[DFT (r2SCAN)] CoNiB2 (Pmn21): cell volume (Z = 2) = 61.96 Å³, volume per atom = 7.745 Å³
[SevenNet-0 (machine-learned potential)] SrCaS4 (P2/c): cell volume = 304.3 Å³, number of atoms in the cell = 12
[DFT (r2SCAN)] half-Heusler SnIrTi: cell volume (Z = 4) = 235.1 Å³
[DFT-PBE] half-Heusler CoZrSb (No. 216): cell volume = 226.7 Å³, number of formula units Z = 4
[DFT-PBE] wurtzite BP (No. 186): cell volume = 46.98 Å³, number of atoms in the cell = 4, volume per atom = 11.75 Å³
[DFT (LDA)] HgMg2PAs (No. 156): cell volume = 100.8 Å³, number of formula units Z = 1
[hybrid DFT (HSE06)] BiAlCa2O6 (No. 87): cell volume = 233.9 Å³, number of formula units Z = 2
[DFT (r2SCAN)] Rb3Cd2F7 (I4/mmm): cell volume = 441.8 Å³, number of atoms in the cell = 24, volume per atom = 18.41 Å³
[DFT-PBE] CuAgS (No. 63): cell volume (Z = 4) = 230.0 Å³, volume per atom = 19.17 Å³
[HSE06+D3] BaLiSb (No. 62): cell volume (12 atoms) = 340.4 Å³
[DFT-PBEsol] NiPt2CoFe4 (No. 99): cell volume (Z = 1) = 97.52 Å³
[PET-OMat-S (machine-learned potential)] Nb2Mo2Co3 (P3m1): cell volume (7 atoms) = 98.36 Å³, volume per atom = 14.05 Å³
[MACE-MPA-0 (machine-learned potential)] TiZr2HfN4 (No. 99): cell volume (8 atoms) = 92.38 Å³
[hybrid DFT (HSE06)] W5CoTa4 (No. 123): cell volume (Z = 1) = 161.9 Å³
[DFT-PBEsol] Sc2Ga3AlN6 (Cmmm): cell volume = 238.4 Å³, number of atoms in the cell = 24
[PET-MAD-S 1.6 (machine-learned potential)] VW3GeSi7 (No. 99): cell volume (12 atoms) = 159.8 Å³